According to r2SCAN meta-GGA, the (100) NaTl-type LiZn surface (Fd-3m) has an E_surf of 0.91 J/m2.
According to PBEsol+DMFT at 600 K with a fixed double counting, paramagnetic, Ti6Mn6Fe3Ga2Si (C2/m) (double counting: fixed, bands: pbesol, kelvin: 600) has an energy gap from paramagnetic DMFT of 0.0 eV, a m*/m_band (DMFT) of 2.55, a Sommerfeld coefficient γ per formula unit from DMFT of 209.4 mJ/(mol K²), a largest long-time local moment (z component, paramagnetic DMFT) of 1.49 μB and a largest DMFT instantaneous on-site magnetic moment (z component) of 2.51 μB.
At the DFT-LDA level, neutral Si on the Ag site in BaAgSi (Immm) (24-atom cell, from the pure elements) (remark: doubtful: it includes the strain energy of another functional's geometry) shows a formation energy of -0.36 eV.
According to r2SCAN with HSE06 band edges, Zn on Bi's site in Bi6ZnO7(PO4)2 (C2) (site 4c at 0.03 0.54 0.74, in the growth that favours it most) has an energy of defect formation with the Fermi level at the gap centre of 1.25 eV.
According to DFT (PBEsol), Ta2Ni7 (C2/m) has an optical reflectance for 589 nm light of 59.74 %, a real part of the complex refractive index at 589 nm of 3.393, an extinction coefficient k at 589 nm of 3.796, a real part of the complex refractive index at 193 nm of 1.003 and an extinction coefficient k at 193 nm of 2.245.
At the r2SCAN with HSE06 band edges level, crystalline CrW/a-Al2O3 (remark: a learned potential made the glass; doubtful) shows a p-type SBH of 4.313 eV.
According to r2SCAN meta-GGA, a neutral S vacancy defect in Zr2S (Pnnm) (site 4g at 0.18 0.85 0, S-rich) has a formation energy of 4.84 eV.
At the r2SCAN+U level, Fe2Cr3O12 (Pbcn) shows an average volume per atom of 14.7 Å³/atom.
At the r2SCAN+rVV10 level, Tl3Ce2ScS6 (C2/m) shows a theoretical electronic band gap of 0.68 eV.
At the r2SCAN meta-GGA level, Mo3Ba/a-Al2O3 (remark: a learned potential made the glass) shows a work function of the metal surface exposed by separating the interface of 2.33 eV and an unrelaxed W_sep of 1.95 J/m2.
At the r2SCAN+rVV10 level, trigonal AlPO4(10-10) on monoclinic Nb2O5(100) shows a work of separation (WoS) of 0.910 J/m2, a d_min (film–substrate) of 1.77 Å and an interfacial dipole energy of -1.77 eV.
At the r2SCAN meta-GGA level, DyV6Sn6 (P6/mmm) shows a real permittivity ε′ at 633 nm of 2.8 and an imaginary part of the relative permittivity at 633 nm of 16.
According to r2SCAN with HSE06 band edges, the H interstitial in BeCN2 (I-4m2) (in the growth that favours it most) has an energy of defect formation with the Fermi level at the gap centre of 1.71 eV.
At the r2SCAN with HSE06 band edges level, the H interstitial in BaNiO2 (Cmcm) (in the growth that favours it most) (remark: further charges may be stable) shows a charge-state +1 formation energy (EF at the VB maximum) of 0.03 eV and a charge-state -1 formation energy (EF at the VB maximum) of 2.69 eV.
According to G0W0@r2SCAN+U with spin-orbit coupling, CuPdO2 (P2/m) (start: r²SCAN+U) has an exchange splitting of the conduction band minimum from G0W0 on top of r2SCAN+U including spin-orbit coupling of 0.00 eV.
According to r2SCAN+rVV10, Cs2Ba17Ti2O20 (P4mm) has a total magnetic moment per atom of 0.00 μB/atom.
According to r2SCAN meta-GGA, TiO2 (titanium(IV) oxide) (P21/c) has a wavenumber of the lowest-lying optical phonon at the Brillouin zone centre (negative if imaginary) of 10.16 1/cm.
At the HSE06 + SOC level, electrons in RbAg3S2 (C2/m) shows a thermopower S with 1e+18 carriers/cm³ at 600 K of -421 μV/K, a thermopower S with 1e+19 carriers/cm³ at 600 K of -230 μV/K and a thermopower S with 1e+20 carriers/cm³ at 600 K of -84 μV/K.
At the r2SCAN meta-GGA level, CdRuNi2C (P4/mmm) shows a formation energy per atom of 0.04 eV per atom.
According to DFT (PBEsol), ordered Mg0.5Zn0.5Se (R3m) (+3% biaxial strain in the (0001) plane) (remark: without LO-TO splitting) has a highest optical phonon frequency at Γ of 281 1/cm.
At the DFT-LDA level, VTe2 (R3m) shows a wavenumber of the lowest-lying optical phonon at the Brillouin zone centre (negative if imaginary) of 96.05 1/cm.
At the r2SCAN meta-GGA level, Ta3Te4 (C2/m) shows a C11 of 136 GPa, a C12 of 38.3 GPa, a C13 of 37.5 GPa, a C22 of 122 GPa, a C23 of 56.1 GPa and a C33 of 174 GPa.
At the r2SCAN+rVV10 level, Yb(O2)F2 (C2/m) shows an energy offset ΔE to the next same-spin valence band of 0.61 eV.
According to r2SCAN with HSE06 band edges, the H interstitial in ordered Mg0.75Zn0.25O (Cm) (in the growth that favours it most) has a charge-state +1 formation energy (EF at the VB maximum) of -1.15 eV and a charge-state -1 formation energy (EF at the VB maximum) of 6.30 eV.
According to PET-OMat-S+D3(BJ) (machine-learned potential), Ga4TaNb3O16 (C2) (-3.6% uniaxial strain along [001]) has an energy difference ΔE with respect to the unstrained lattice of 11.58 meV atom⁻¹ and a σ (uniaxial, tension positive) of -9.439 GPa.
At the HSE06 hybrid DFT level, ordered Ga0.2Al0.8N (R3m) shows a theoretical Eg (direct) of 4.20 eV, a theoretical energy gap including spin-orbit interaction of 3.85 eV, a density of 3.88 g/cm3 and a decomposition energy (negative if stable) of 27 meV atom⁻¹.
According to HSE06 hybrid DFT, RbNiAsCl6 (P312) has a theoretical Eg (direct) of 3.81 eV.
According to strained cells' levels (r2SCAN, without spin-orbit coupling), Zn2SnGeP4 (I-4) has a deformation potential E_def of the valence band of 1.9 eV.
According to r2SCAN with HSE06 band edges, a film of ZrPd3 on InP(100) (remark: this method failed its lab check) has an n-type SBH of 0.42 eV and a p-type SBH of 0.92 eV.
According to r2SCAN meta-GGA, ScHfRh (P4/nmm) has a volume scaling exponent of the magnetic moment of 0.95 and a bulk modulus B of 116 GPa.
At the r2SCAN meta-GGA level, the (110) surface of TaNb4C4 (I4/m) (ending in NbC over C) shows a vacuum work function of 3.46 eV.
According to r2SCAN meta-GGA, SrSe (strontium monoselenide) (R3m) has a r2SCAN band gap before spin-orbit correction of 2.73 eV. Measurements on SrSe (NaCl structure, Fm-3m) find a band gap of 3.81 eV (2 K, indirect, X-Gamma).